DFT results

Formula, Symmetry, Case, Functional, Remark, Result
tetragonal Ag2MgSnS4, "P-42m, tetragonal", -, r2SCAN, signs depend on the cell's orientation, d14 (SHG) 4.89 pm/V
trigonal Hg3Cd5S7Se, "P3m1, trigonal", -, GLLB-SC, -, hole effective mass (harmonic mean over directions) 0.289 m_e
MnGa2TeSe3, P1, "(001) surface, ending in half a plane of Ga over 2 Se and, on the other side, ending in half a plane of Ga over Te", r2SCAN+rVV10, -, averaged surface energy E_surf 0.78 J/m²; tensile surface stress averaged over both faces and all in-plane directions 0.7 N/m
hexagonal Ag3F4, "P63/m, hexagonal", -, r2SCAN, -, free-carrier plasma frequency 1.68 eV; Fermi-surface rms average of vF 2.41 ×10⁵ m/s; product of electrical resistivity ρ and carrier mean free path λ 43.1 ×10⁻¹⁶ Ω m²; minimum plasma frequency 0.40 eV; max. plasma freq. 2.85 eV; ρλ product along the best axis 15.0 ×10⁻¹⁶ Ω m²
orthorhombic V6Mo5Ir, "Immm, orthorhombic", -, r2SCAN, -, free-carrier plasma frequency 5.74 eV; Fermi-surface rms average of vF 5.86 ×10⁵ m/s; product of electrical resistivity ρ and carrier mean free path λ 9.26 ×10⁻¹⁶ Ω m²; minimum plasma frequency 5.51 eV; max. plasma freq. 5.94 eV; ρλ product along the best axis 8.90 ×10⁻¹⁶ Ω m²
orthorhombic CsYZnS3, "Cmcm, orthorhombic", -, r2SCAN+rVV10, -, net spin moment 0.0 μB per atom
tetragonal ScCr2Ge2, "I4/mmm, tetragonal", biaxially strained by -0.5% in the (001) plane, HSE06, -, average volume per atom 17 Å^3/atom
tetragonal VPd2Pt9, "P4/mmm, tetragonal", -, r2SCAN, -, electric field gradient Vzz at V -2.32 ×10²¹ V/m²; vanadium electric field gradient (EFG) asymmetry parameter 0.00; V NQCC (absolute value) 2.91 MHz; highest V NQR frequency 0.625 MHz; electric field gradient Vzz at Pd -1.68 ×10²¹ V/m²; palladium electric field gradient (EFG) asymmetry parameter 0.00